## GaIn2KBr4 (space group P2/m, monoclinic)
r2SCAN+SOC results
spin-orbit-induced spin splitting in the valence band: 0.00 meV
spin-splitting coefficient αVB: 0.00 eV Å
magnitude of the conduction-band spin splitting: 0.00 meV
linear spin-splitting coefficient of the conduction band: 0.00 eV Å

## LaNiGa3 (space group I4mm)
r2SCAN meta-GGA results
resistivity ρ at 300 K: 23 micro-ohm cm

## RbSbBrF3 (space group P-1), holes
r2SCAN+SOC results
remark: The holes are so heavy that they may hop rather than move in bands, which the calculation assumes
Seebeck coefficient α for a doping density of 1e+18/cm³ at 600 K: 770 uV/K
Seebeck coefficient α for a doping density of 1e+19/cm³ at 600 K: 572 uV/K
Seebeck coefficient α for a doping density of 1e+20/cm³ at 600 K: 372 uV/K
Seebeck coefficient α for a doping density of 1e+21/cm³ at 600 K: 168 uV/K

## PtCaGe (space group Pnma, orthorhombic)
r2SCAN meta-GGA results
K0: 100 GPa

## Ba2CeC3O9F (space group P21/m, monoclinic)
r2SCAN+U and HSE06 results
wavenumber ν̃ of the most intense IR line: 1427 cm⁻¹
IIR of the strongest band: 3418 km/mol
sum of IR intensities: 11589 km/mol
highest polar LO phonon frequency: 1558 cm⁻¹

## Al4NAs3 (space group Amm2, orthorhombic), (010)-plane biaxial strain: +2%
PET-OMAD-S (machine-learned potential) results
volume: 20 Å3/atom

## VSi2 deposited on Si(001), with interfacial Ag
r2SCAN meta-GGA results
interfacial energy σ: 1.72 J/m2

## SnCuSb2 (space group I-42d, tetragonal)
r2SCAN+rVV10 results
DOS at EF: 0.53 per eV per atom

## AlScYN3 (space group Cm, monoclinic)
GGA-PBEsol results
K0: 167 GPa

## CdMg2S3 (space group Fdd2, orthorhombic)
r2SCAN meta-GGA results
hull distance: 21 meV atom⁻¹
cohesive energy per atom: 3.59 eV atom⁻¹
ρ_calc: 3.03 g/cm3

## γ-trititanium pentaoxide, Li incorporated on the Ti sublattice (LiTi) (site 2 of 2), on 1 of 12 sublattice sites
r2SCAN meta-GGA results
remark: doubtful: the average over energy may be far from the value at the Fermi level itself, and can even change the other way
N(E) within ~0.4 eV of EF: 0.562 states/eV per atom

## mercury(II) telluride (space group P42/mnm, tetragonal), (001)-plane biaxial strain: +1%
DFT-LDA results
calculated band gap: 0.0 eV
expt.: unstrained HgTe (zincblende, F-43m): band gap = 0.0 eV (298 K, zero-gap, direct)

## IrGe2 (space group I4/mcm, tetragonal)
r2SCAN meta-GGA results
electric field gradient (EFG) Vzz at germanium nuclei: 5.40 ×10²¹ V/m²
Ge quadrupolar coupling magnitude: 25.6 MHz
highest Ge NQR frequency: 4.26 MHz

## CdCaBaCl6 (space group P-31c, trigonal)
r2SCAN+rVV10 results
Ca quadrupolar coupling magnitude: 0.325 MHz
highest Ca NQR frequency: 0.070 MHz
electric field gradient (EFG) Vzz at cadmium nuclei: -0.177 ×10²¹ V/m²
Cd quadrupolar asymmetry parameter ηQ: 0.00
electric field gradient (EFG) Vzz at chlorine nuclei: 5.64 ×10²¹ V/m²
Cl quadrupolar asymmetry parameter ηQ: 0.85

## CuNbP2O8 (space group P21/m, monoclinic)
r2SCAN meta-GGA results
elastic stiffness C46: 3.0 GPa

## AlAgGeS4 (space group I-4, tetragonal), 300 K
r2SCAN meta-GGA results
Λ_median of heat-carrying phonons: 68 nm
median phonon group velocity (heat-carrying modes): 2.1 km s⁻¹
median phonon lifetime (heat-carrying modes): 32 ps

## Sb4As2Se3 (space group C2/m, monoclinic)
r2SCAN+rVV10 results
L*: 82
CIE 1976 a* coordinate: 0.00
yellowness (b*): -1
metric chroma C*ab: 1

## SrLa2Ru (space group P-3m1)
r2SCAN meta-GGA results
width of the energy range where the principal components of Re ε differ in sign: 0.00 eV
average interband ε₂ between 800 and 2500 nm: 27

## Ru5CrHf6 (space group Immm, orthorhombic)
r2SCAN meta-GGA results
product of resistivity and electron mean free path along the least favourable axis: 27.2 ×10⁻¹⁶ Ω m²
transport spin polarisation: 18 %

## Rb2SrZn2Se4 (space group C2/m)
DFT-LDA results
harmonic mean of the directional hole effective masses: 0.765 mₑ

## discandium carbide (space group P-3m1, trigonal)
r2SCAN meta-GGA results
net spin moment: 0.0 Bohr magnetons per atom

## ordered CdSe0.75S0.25 (space group Pmn21, orthorhombic)
r2SCAN+rVV10 results
specific heat cv at 298 K: 0.265 J/(g K)

## CsOH·3H2O(10-1) slab (space group P21/c, monoclinic), H termination above CsH, from the bulk band edges
r2SCAN+rVV10 results
surface ionization energy: 6.0 eV

## Co3Ir (space group P-6m2)
r2SCAN meta-GGA results
DOS at EF: 0.82 per eV per atom

## RhAg2KF6 (space group R-3, rhombohedral)
GGA-PBEsol results
static εr: 7

## Ti-terminated Ti2AlC(0001) (211 MAX type) covered by TiAl(101)
r2SCAN+rVV10 results
W_sep: 4.11 J/m2
work of adhesion (capped at twice the metal surface energy): 4.09 J/m2
angle of contact: 0 degrees
interface distance d_int: 2.46 Å

## hexagonal MoC(10-10) deposited on rhombohedral Sr2NI(0001)
r2SCAN+rVV10 results
shortest film–substrate distance: 3.44 Å
interface dipole Δ: 0.34 eV

## ordered Na0.5Li2.5Sn2 (space group R3m, rhombohedral), electrons
r2SCAN+SOC results
remark: The undoped crystal's own electrons and holes change the coefficient by 10 μV/K or more up to 10²¹ per cm³ at 300 K, up to 10²¹ at 600 K and up to 10²¹ at 900 K, and the second set's often at heavier doping and lower temperature too. Those values hang on the overlap, and on giving electrons and holes the same relaxation time. r2SCAN can close a real gap. HSE06 gives these bands no gap
Seebeck coefficient α for a doping density of 1e+18/cm³ at 300 K: -11 uV/K
Seebeck coefficient α for a doping density of 1e+19/cm³ at 300 K: -11 uV/K
Seebeck coefficient α for a doping density of 1e+20/cm³ at 300 K: -11 uV/K
Seebeck coefficient α for a doping density of 1e+21/cm³ at 300 K: -10 uV/K

## Tc2Sm2O7 (space group Fd-3m, cubic), 300 K
r2SCAN meta-GGA results
size of cubic forces relative to harmonic forces in per cent for classical thermal motion: 14
percentage share of four-phonon interactions in the scattering of heat-conducting phonons: 13
percentage contribution of tunneling to thermal conductivity: 12

## Im-3m W(110) on P63mc AlN(11-20)
r2SCAN+rVV10 with HSE06 band edges results
remark: this method failed a lab check: a barrier's change between two metals on one substrate
Schottky barrier Φn: 2.50 eV
Schottky barrier Φp: 3.14 eV

## Pu3InK4O12 (space group I4/mmm, tetragonal)
r2SCAN shifted to the HSE06 gap results
long-wavelength index of refraction: 2.28
optical dielectric constant: 5.18
refractive index at 589 nm: 2.77
long-wavelength birefringence: 0.052
birefringence (λ = 589 nm): 0.362
photon energy hν at the 1 per micron onset of direct absorption: 2.04 eV

## Tl6Sc5 (space group Immm, orthorhombic)
r2SCAN meta-GGA results
net spin moment: 0.0 Bohr magnetons per atom